compound  symmetry  theory  result
monoclinic La3SbSe3  C2  a learned potential, harmonic, at constant volume, on a structure that the potential relaxed and DFT didn't  constant-volume heat capacity CV at 298 K (MLIP, harmonic approximation) 169.4 J/(mol K)
orthorhombic Rb6TeSe2  Immm  DFT-PBEsol  relative permittivity εr (electronic contribution, averaged over directions) 3.459; average linear thermal expansion coefficient at 300 K 28.60 ppm/°C; average Grüneisen parameter at 300 K 1.347; heat capacity Cp at 300 K 229.77 J/(mol K); standard entropy at 298.15 K 479.16 J/(mol K); n∞ (orientational average) 1.860